DFT results

Crystal; Symmetry; Functional; Result
Ga3AlN4; Cm, no. 8; r2SCAN; "mean linear thermal expansion (1000 K) 5.9 ppm/K; mean linear thermal expansion (1300 K) 6.0 ppm/K"
Pr4Si2O7Se3; I4_1/amd, no. 141; r2SCAN; "shear modulus 50.3 GPa; Young's modulus 131 GPa; Poisson ratio 0.30; density 5.92 g/cm³; hydrostatic bulk modulus 111 GPa; universal anisotropy index 0.25"
Na3Y2RhO6; C2/m, no. 12; HSE06; theoretical band gap 3.7 eV
Rb2NbO3F; I4mm, no. 107; HSEsol; theoretical band gap 2.9 eV